double perovskite Sr2CuTeO6; r2SCAN; centroid of the Sr-projected phonon DOS: 131 cm^-1; centroid of the Cu-projected phonon DOS: 203 cm^-1; centroid of the Te-projected phonon DOS: 260 cm^-1; centroid of the O-projected phonon DOS: 405 cm^-1